First-principles data

Compound & Symmetry & Theory & Net moment [μB per atom] \\
\hline
La$_{3}$Sc$_{3}$Sb$_{5}$Te & P3m1 & r²SCAN & 0.00 \\